Calculated properties

| crystal | space group | functional | remark | result |
|---|---|---|---|---|
| C16H28AgN2O2 | C2/c | rVV10 | - | cell volume (196 atoms) 1700 Å³; volume per atom 8.672 Å³ |
| NbSe$_{2}$F | No. 38 | SevenNet-l3i5 (machine-learned potential) | - | cell volume (Z = 4) 452.8 Å³ |
| HfTaCrN$_{3}$ | No. 44 | SevenNet-0 (machine-learned potential) | - | cell volume 127.6 Å³; number of formula units Z 2 |
| RuPt | No. 123 | MS-PBEl | - | cell volume 28.25 Å³; number of formula units Z 1; volume per atom 14.12 Å³ |
| Rb3Y2PuO6 | C2/m | r2SCAN | - | cell volume (24 atoms) 421.2 Å³ |
| MgSiN$_{2}$ | No. 156 | PBEsol | - | cell volume 43.47 Å³; number of formula units Z 1; volume per atom 10.87 Å³ |
| Ti2Si3C5 | P3m1 | MACE-MPA-0 (machine-learned potential) | - | cell volume (Z = 1) 116.5 Å³; volume per atom 11.65 Å³ |
| Ca3Si5 | P-62m | HSE06 | - | cell volume (8 atoms) 178.3 Å³ |
| Ti$_{2}$NbTe | No. 123 | r2SCAN | - | cell volume 73.04 Å³; number of formula units Z 1; volume per atom 18.26 Å³ |
| WSnS$_{2}$Te$_{2}$ | No. 5 | PET-OMat-S (machine-learned potential) | - | cell volume (12 atoms) 478.3 Å³ |
| Li$_{2}$TeS$_{3}$ | No. 14 | MACE-MPA-0 (machine-learned potential) | - | cell volume (24 atoms) 508.0 Å³ |
| CaCuAgIn | No. 216 | r2SCAN | - | cell volume (Z = 4) 319.5 Å³ |
| W$_{2}$SSe$_{3}$ | No. 156 | PBE+D3(BJ) | - | cell volume 115.0 Å³; number of atoms in the cell 6 |
| YFeAl$_{4}$ | No. 51 | PBEsol | - | cell volume (Z = 2) 201.3 Å³ |
| SmIr$_{2}$Ge$_{2}$ | No. 139 | TM | doubtful: the cell isn't fully relaxed | cell volume 178.0 Å³; number of atoms in the cell 10 |
| orthorhombic Mo$_{2}$C | - | LAK | - | cell volume 152.6 Å³; number of formula units Z 4; volume per atom 12.72 Å³ |